First-principles data

- MnPd6Pt (Fm-3m): r²SCAN volume 14.9 A^3/atom